First-principles data

crystal  space group  system  method  remark  result
GaNbO4(010) slab  Pnc2, #30  t_film = 4.7 Å  HSE  -  surface energy 0.96 J m⁻²
Rh (001) deposited on ZrO2 (110) (polar orthorhombic hafnia type)  -  -  r2SCAN+rVV10  -  interfacial distance 1.76 Å
Mg2Pt3O8  C2/m, #12  Pt_Mg defect  r2SCAN with HSE06 band edges  -  (2-/3-) triple acceptor level above the valence band 2.78 eV; (2-/3-) triple acceptor level below the conduction band 0.26 eV
Na5GeAs3  P21/c, #14  -  r²SCAN  -  bulk modulus 29 GPa
La2O2Te  I4/mmm, #139  hole carriers  r2SCAN + SOC  -  maximum PF/τ at 300 K 30 ×10¹⁰ W/(m K² s); maximum PF/τ at 600 K 71 ×10¹⁰ W/(m K² s); maximum PF/τ at 900 K 100 ×10¹⁰ W/(m K² s)
Sr4OBr6  P63mc, #186  -  r²SCAN  -  powder d_eff 0.26 pm/V; max. d_SHG (all polarizations parallel) 0.32 pm/V; Miller's ratio 0.021 pm/V
Sc2Se3  Fddd, #70  Hf_Sc defect, 16g site at (0.12, 0.12, 0.04), under growth conditions most favorable to the defect  r2SCAN with HSE06 band edges  further charges may be stable  formation energy in the +1 charge state with the Fermi level at the valence band maximum -1.36 eV; formation energy in the 0 charge state with the Fermi level at the valence band maximum 0.09 eV
Ge2O3F2  P-1, #2  T = 300 K  r²SCAN  -  phonon thermal conductivity in the a direction inside one 100 nm grain 6.0 W m⁻¹ K⁻¹; intragranular κ_lat along the b axis (grain size 100 nm) 6.6 W m⁻¹ K⁻¹; lattice thermal conductivity κL of an individual 100 nm crystallite along the c axis 5.7 W m⁻¹ K⁻¹
vertical MoSTe/SnS2 heterostructure of monolayers  -  -  r2SCAN+rVV10 with HSE06 band edges  unreliable, as it has next to no gap  conduction-band edge of MoSTe above that of SnS2 1.077 eV
Sc3AuC  Imma, #74  -  r²SCAN  -  Sc 3d PDOS at EF (states/eV/Sc atom) 0.97; Au 5d PDOS at EF (states/eV/Au atom) 0.066; C 2p PDOS at EF (states/eV/C atom) 0.12
Zr2IrSi2  C2/m, #12  -  r²SCAN  -  unscreened Drude plasma energy 2.84 eV; lowest principal unscreened plasma frequency 2.40 eV; energy of the lowest plasmon mode 19.13 eV; opaque-surface solar absorptance α_sol 49 %; daylight transmittance of a 10 nm film 23 %; width of the hyperbolic region 0.00 eV
NaLiTa2S4  P-3m1, #164  -  LDA+SOC  -  wavenumber of the lowest-lying optical phonon at the Brillouin zone centre (negative if imaginary) 47.37 1/cm